First-principles data

At the r2SCAN level, double perovskite strontium yttrium tantalate shows a net moment of 0.00 μB/formula unit.